First-principles data

[LDA] Cu3In2Sb (P4/mmm): unit cell volume = 100.3 Å³, number of formula units Z = 1, volume per atom = 16.72 Å³
[AM05] ScIrSi3 (I4mm): unit cell volume = 159.7 Å³, number of atoms in the cell = 10, volume per atom = 15.97 Å³
[r2SCAN] trigonal InBP2 (P3m1): unit cell volume = 72.69 Å³, number of atoms in the cell = 4
[r2SCAN+rVV10] monoclinic RbCoGe2O6 (C2/c): unit cell volume = 512.4 Å³, number of atoms in the cell = 40
[PET-MAD-S 1.6 (machine-learned potential)] orthorhombic SrCa3Ir2Ag2N2 (Cmmm): unit cell volume = 409.2 Å³, number of formula units Z = 2, volume per atom = 20.46 Å³
[r2SCAN] orthorhombic ytterbium(II) bromide (Pbcn): unit cell volume = 391.6 Å³, number of formula units Z = 4
[HSE06] monoclinic SrGaTaO5 (C2/c): unit cell volume = 438.7 Å³, number of formula units Z = 4
[r2SCAN+rVV10] chalcopyrite lithium indium telluride: unit cell volume (16 atoms) = 522.6 Å³, volume per atom = 32.66 Å³
[r2SCAN] tetragonal Rh5Ni (P4/mmm): unit cell volume (6 atoms) = 79.23 Å³
[revPBE+D3(BJ)] trigonal SnSi3C2Ge2 (P3m1): unit cell volume = 133.3 Å³, number of formula units Z = 1
[r2SCAN] tetragonal GdFe2B2 (I4/mmm): unit cell volume (Z = 2) = 125.1 Å³
[r2SCAN+rVV10] monoclinic CaPmCuSe3 (P21/m): unit cell volume (Z = 2) = 294.7 Å³
[PBE] cubic Mg2AuAg (Fm-3m): unit cell volume = 294.6 Å³, number of formula units Z = 4
[PBE] orthorhombic LaNi2Al5 (Immm): unit cell volume (Z = 2) = 276.3 Å³
[PBE] tetragonal hafnium titanate (I-4m2): unit cell volume (12 atoms) = 154.3 Å³, volume per atom = 12.85 Å³
[PBEsol] CdCl2-type nickel iodide: unit cell volume (hexagonal axes, 9 atoms) = 247.6 Å³
[HSE06] cubic VCu3 (Pm-3m) (remark: doubtful): unit cell volume = 53.16 Å³, number of formula units Z = 1
[PBEsol] trigonal Sn2GePb9 (P3m1): unit cell volume = 460.3 Å³, number of atoms in the cell = 12, volume per atom = 38.36 Å³
[r2SCAN] ScCuAl4 (P4/mmm): unit cell volume (Z = 4) = 376.3 Å³
[r2SCANh] Zn2PN3 (Cmc21): unit cell volume (24 atoms) = 249.4 Å³, volume per atom = 10.39 Å³
[HSEsol] triclinic Mg8Cd8Te8Se7S (P1): unit cell volume = 951.0 Å³, number of atoms in the cell = 32
[LAK] orthorhombic WAl3N2 (Imm2): unit cell volume = 137.3 Å³, number of atoms in the cell = 12
[r2SCAN] orthorhombic MoCoPt2 (Pmmn): unit cell volume = 113.7 Å³, number of atoms in the cell = 8
[MACE-MPA-0+D3(BJ) (machine-learned potential)] orthorhombic tin monoxide (Pmn21): unit cell volume = 75.78 Å³, number of atoms in the cell = 4